| Formula | Space group | Case | Theory | Remark | Result |
|---|---|---|---|---|---|
| Ba$_{2}$SrTeO$_{6}$ | No. 148 | free carriers (electrons) | HSE06 + spin-orbit coupling | - | maximum PF/τ at 600 K with a Seebeck coefficient of at least 100 μV/K in magnitude 7.3 ×10¹⁰ W/(m K² s); maximum PF/τ at 900 K with a Seebeck coefficient of at least 100 μV/K in magnitude 14 ×10¹⁰ W/(m K² s) |
| Ga(010) on CoSi(001) (FeSi structure) | - | - | r2SCAN+rVV10 | - | ideal work of separation 2.44 J m-2; work of adhesion (capped at twice the metal surface energy) 2.44 J m-2; interfacial spacing d 1.87 Å |
| yttrium bromide Y$_{5}$Br$_{8}$ | No. 12 | - | r2SCAN+rVV10 | - | number of electrons in occupied 4d states per Y atom 1.8; Y 4d-band center vs. E$_{F}$ (occupied states) -3.15 eV; number of electrons in occupied 4p states per Br atom 5.3; Br 4p-band center vs. E$_{F}$ (occupied states) -5.88 eV |
| barium lanthanum aluminum oxide Ba$_{3}$LaAl$_{2}$O$_{8}$ | No. 13 | - | r2SCAN | - | D$_{calc}$ 5.19 g/cm3 |
| triclinic WO3 | P-1 | F on O's site, site 2i at 0.28 0.26 0.73, in the growth that favours it most | r2SCAN with HSE06 band edges | further charges may be stable | formation energy ΔE$_{f}$ with the Fermi level at the center of the bandgap -1.39 eV |
| HgZn3S4 | P-43m | electrons | HSE06 + spin-orbit coupling | - | Seebeck coefficient at 900 K and a carrier concentration of 1e+18 cm⁻³ -419 μV K⁻¹; Seebeck coefficient at 900 K and a carrier concentration of 1e+19 cm⁻³ -228 μV K⁻¹; Seebeck coefficient at 900 K and a carrier concentration of 1e+20 cm⁻³ -82 μV K⁻¹ |
| ordered Hf$_{0.5}$Zr$_{0.5}$O$_{2}$ | No. 7 | silicon–vacancy defect pair (Si$_{\mathrm{Hf}}$–V$_{\mathrm{Zr}}$), alloy with ordered site occupancy | HSE06 | Si_Hf–v_Zr(-4) may not be converged; Si_Hf–v_Zr can rearrange into a lower defect; v_Zr can rearrange into a lower defect | complex binding energy (energy released on pairing) for Fermi level in the middle of the gap 1.77 eV |
| tantalum niobium tungsten oxide Ta$_{2}$NbWO$_{6}$ | No. 146 | - | PBEsol+DMFT | - | long-time d-shell moment in the paramagnet (maximum over sites) 0.311 μ_B; largest instantaneous d-shell moment m$_{inst}$ 1.588 μ_B; mass enhancement m*/m 1.107 |
| lanthanum titanium aluminum germanide LaTiAlGe$_{2}$ | No. 119 | - | r2SCAN | - | ρ × λ (worst axis) 37.2 ×10⁻¹⁶ Ω m² |
| Ru6Rh4CuNi | P3m1 | - | PET-OMat-S (machine-learned potential) | - | formation energy 0.05 eV/atom |
| hcp Cd | - | (10$\bar{1}$1) slab, top layer Cd, then Cd | r2SCAN | - | isotropic part of the surface stress tensor (positive for tension) 1.6 N/m |
| intermetallic Ba$_{3}$Zn$_{2}$In$_{2}$Sn$_{4}$ | No. 164 | - | r2SCAN | - | magnitude of e²qQ/h at the In site 85.1 MHz; highest pure quadrupole resonance frequency of indium 14.2 MHz |